DFT results

When Mg3ZnSe4 [Cm] is calculated with PBE+D3, the directionally averaged hole effective mass (harmonic mean) is 0.459 m0 and the enthalpy of mixing ΔH_mix from the P63mc end members ZnSe and MgSe is 7.649 meV/atom.